First-principles data

With r²SCAN, we obtain for Au3Ga (Pm-3m) a cell volume of 68.70 Å³ and a number of formula units Z of 1. With r²SCAN, we obtain for indium antimonide-I a unit-cell volume of 282.0 Å³, a number of formula units Z of 4 and a volume per atom of 35.25 Å³. Calculations on PdAu (R-3m) with SevenNet-0 (machine-learned potential) yield a unit cell volume (hexagonal axes, Z = 3) of 100.9 Å³ and a volume per atom of 16.81 Å³. Calculations on monoclinic FeNi₂Te₄ (C2/m) with r²SCAN yield a unit cell volume of 279.3 Å³ and a number of formula units Z of 2. With r2SCAN+rVV10, we obtain for orthorhombic ScInTe₃ (Cmc2₁) a cell volume V (20 atoms) of 660.2 Å³ and a volume per atom of 33.01 Å³. Calculations on YFe2B2 (I4/mmm) with PBE yield a unit cell volume of 122.7 Å³ and a number of atoms in the cell of 10. With r²SCAN, we obtain for BaCa2WN4 (Pmn21) a cell volume of 294.7 Å³ and a number of atoms in the cell of 16. With LDA, we obtain for tetragonal Cs₂RbNbOF₅ (I4mm) a volume of the conventional unit cell of 381.4 Å³ and a number of formula units Z of 2. Calculations on Sr2MgPt2Sn3 (Cm) with r²SCAN yield a cell volume (Z = 2) of 393.2 Å³. With PBEsol, we obtain for monoclinic PtLi₅ (C2/m) a unit cell volume of 190.9 Å³ and a number of atoms in the cell of 12. With HSE06, we obtain for orthorhombic SrCaSi (Pnma) a volume of the unit cell of 364.8 Å³, a number of formula units Z of 4 and a volume per atom of 30.40 Å³. With LDA, we obtain for tetragonal ScGa₂AlN₄ (I4̄) a unit cell volume of 185.4 Å³ and a number of atoms in the cell of 16. Calculations on Cd4BeTe5 (I-4) with HSEsol yield a volume of the conventional unit cell of 620.6 Å³ and a number of atoms in the cell of 20. Calculations on rhombohedral Mn₃Fe₃Co₅Si₅ (R3m) with MACE-MPA-0 (machine-learned potential) yield a conventional cell volume (hexagonal axes, Z = 3) of 517.3 Å³. Calculations on cryolite-type Na₃ScCl₆ with r²SCAN yield a unit cell volume of 470.0 Å³ and a number of formula units Z of 2. Calculations on orthorhombic Hf₂Co₂Zn (Immm) with r²SCAN yield a cell volume V of 152.2 Å³ and a number of atoms in the cell of 10. Calculations on orthorhombic CuInSb (Fmmm) with PBEsol yield a cell volume of 484.4 Å³ and a number of atoms in the cell of 24. With LDA, we obtain for VRh (P4/mmm) a conventional cell volume of 25.83 Å³, a number of formula units Z of 1 and a volume per atom of 12.92 Å³. Calculations on hexagonal Hf₃Zr₃FeTe₂ (P6̄2m) with r²SCAN yield a volume of the conventional unit cell of 188.3 Å³, a number of formula units Z of 1 and a volume per atom of 20.92 Å³. With PET-OMat-S (machine-learned potential), we obtain for trigonal RbCrTe₂O₈ (P3̄) a cell volume of 218.3 Å³, a number of formula units Z of 1 and a volume per atom of 18.19 Å³. With HSEsol, we obtain for monoclinic Nb₄Pd₃PtGe₄ (Pm) a unit cell volume (Z = 1) of 184.8 Å³ and a volume per atom of 15.40 Å³. Calculations on orthorhombic BaV₃O₇ (Pmmn) with PBE+U yield a conventional cell volume (22 atoms) of 345.0 Å³ and a volume per atom of 15.68 Å³. With r²SCAN, we obtain for LaBe3As3 (P-31m) a cell volume (Z = 2) of 270.6 Å³. With PET-MAD-S 1.6 (machine-learned potential), we obtain for monoclinic Sc₈AlInN₁₀ (P2/m) a unit cell volume of 221.8 Å³, a number of atoms in the cell of 20 and a volume per atom of 11.09 Å³. Calculations on orthorhombic TlYMnSe₃ (Cmcm) with r2SCAN+rVV10 yield a unit cell volume of 645.4 Å³ and a number of formula units Z of 4. With r²SCAN, we obtain for rhombohedral CdSc₂SiO₆ (R3) a unit-cell volume (hexagonal axes, Z = 6) of 647.0 Å³ and a volume per atom of 10.78 Å³. With PBEsol, we obtain for monoclinic Ca₂CdAuZn₄ (Pm) a conventional cell volume of 156.4 Å³, a number of atoms in the cell of 8 and a volume per atom of 19.55 Å³. Calculations on hexagonal Hf₄B₂Te (P6₃/mmc) with r²SCAN yield a volume of the unit cell of 257.5 Å³, a number of formula units Z of 2 and a volume per atom of 18.39 Å³. Calculations on cubic VGe (P2₁3) with BEEF-vdW yield a unit cell volume (8 atoms) of 116.0 Å³. With r²SCAN, we obtain for perovskite cadmium titanate (Pnma) a volume of the unit cell of 219.6 Å³, a number of formula units Z of 4 and a volume per atom of 10.98 Å³. With LDA, we obtain for tetragonal Na₃MoO₄Cl (P4/nmm) a unit cell volume (18 atoms) of 277.6 Å³. Calculations on cubic Y₄N₃ (I4̄3m) with PBEsol yield a volume of the unit cell of 939.1 Å³ and a number of formula units Z of 8.